First-principles data

Within r2SCAN+SOC, NbTi [I4/mmm, No. 139] is found to have a unit cell volume (Z = 8) of 280.8 Å³.
CuTiGe [I4/mmm] was studied in PBEsol, where its unit cell volume equals 170.1 Å³ and its number of formula units Z equals 4.
AlRu [P-6m2, No. 187] was studied in PBE, where its unit cell volume (2 atoms) equals 28.24 Å³ and its volume per atom equals 14.12 Å³.
Within MS-PBEl, PtGaGe [F-43m] is found to have a unit cell volume (Z = 4) of 210.5 Å³.
MoNiRu [P21/m, No. 11] was studied in r²SCAN, where its unit cell volume (Z = 2) equals 79.09 Å³.
CsMgZn3P3 [Pmm2] was studied in HSE06, where its unit cell volume equals 181.1 Å³ and its number of atoms in the cell equals 8.
Within r²SCAN, BeMg2O3 [Cmc21, No. 36] is found to have a unit cell volume (24 atoms) of 234.0 Å³.
AlGa2Y3 [Pnma, No. 62] was studied in r²SCAN, where its unit cell volume equals 582.5 Å³, its number of atoms in the cell equals 24 and its volume per atom equals 24.27 Å³.
O6Sc2SnZn [R3, No. 146] was studied in HSE06, where its unit cell volume (hexagonal axes, 30 atoms) equals 349.6 Å³.
hexagonal close-packed Li was studied in r²SCAN, where its unit cell volume (2 atoms) equals 42.21 Å³ and its volume per atom equals 21.10 Å³.
Al2Co2Ti3 [C2/m, No. 12] was studied in PBEsol, where its unit cell volume equals 192.3 Å³, its number of formula units Z equals 2 and its volume per atom equals 13.74 Å³.
HfVMn [Imma] was studied in PBE, where its unit cell volume equals 182.4 Å³ and its number of atoms in the cell equals 12.
Within r²SCAN, Sr2ZrIr4Ge3 [P-4m2] is found to have a unit cell volume of 195.9 Å³ and a number of formula units Z of 1.
Within HSE06, Ag4GePd4 [I4/mmm, No. 139] is found to have a unit cell volume (18 atoms) of 290.2 Å³ and a volume per atom of 16.12 Å³.
Within PBEsol, C2Sn [Pa-3, No. 205] is found to have a unit cell volume of 155.2 Å³ and a number of formula units Z of 4.
B2 ClK [Pm-3m, No. 221] was studied in PET-OMAD-S (machine-learned potential), where its unit cell volume (Z = 1) equals 52.20 Å³.
Within r²SCAN, K2OSiTe2 [P21, No. 4] is found to have a unit cell volume of 384.1 Å³, a number of atoms in the cell of 12 and a volume per atom of 32.01 Å³.
Sr3Pd4Sb4 [Immm] was studied in r2SCAN+rVV10, where its unit cell volume equals 553.7 Å³ and its number of formula units Z equals 2.
GeWO4 [C2/c] was studied in r2SCAN+U, where its unit cell volume (24 atoms) equals 305.5 Å³.
BrI2Li2Rb [Imm2, No. 44] was studied in r2SCAN+rVV10, where its unit cell volume (Z = 2) equals 417.5 Å³ and its volume per atom equals 34.79 Å³.
Within rVV10, C2MgN2Se2 [P21/c, No. 14] is found to have a unit cell volume of 276.0 Å³ and a number of formula units Z of 2.
Within r²SCAN, olivine-type GeHoNaO4 is found to have a unit cell volume of 382.2 Å³ and a number of atoms in the cell of 28.
Within revPBE, cubic O2Ti [Fm-3m, No. 225] is found to have a unit cell volume of 115.1 Å³ and a number of formula units Z of 4.
AsBaNa3Sb2Sr2 [Amm2, No. 38] was studied in PET-MAD-S 1.6 (machine-learned potential), where its unit cell volume equals 566.4 Å³ and its number of atoms in the cell equals 18.
BaBiCdP [I4/mmm, No. 139] was studied in r2SCAN+rVV10, where its unit cell volume (Z = 4) equals 466.7 Å³ and its volume per atom equals 29.17 Å³.
Within r²SCAN, Pb3CdTe4 [P4/mmm] is found to have a unit cell volume of 266.7 Å³ and a number of atoms in the cell of 8.
CMoW [P21212, No. 18] was studied in r²SCAN, where its unit cell volume (Z = 4) equals 149.1 Å³.
Nb5Si6Ta5 [Cm, No. 8] was studied in r²SCAN, where its unit cell volume equals 509.1 Å³, its number of formula units Z equals 2 and its volume per atom equals 15.91 Å³.
Within SevenNet-0 (machine-learned potential), As4IrRu3Sc2 [C222, No. 21] is found to have a unit cell volume of 341.1 Å³ and a number of formula units Z of 2.
Zn2P2S6 [C2/m] was studied in r2SCAN+rVV10, where its unit cell volume (20 atoms) equals 395.8 Å³.
Within HSE06, CdMgS2 [P3m1, No. 156] is found to have a unit cell volume of 96.36 Å³ and a number of formula units Z of 1.
SiSn3 [P-1, No. 2] was studied in r²SCAN, where its unit cell volume equals 2492 Å³ and its number of atoms in the cell equals 80.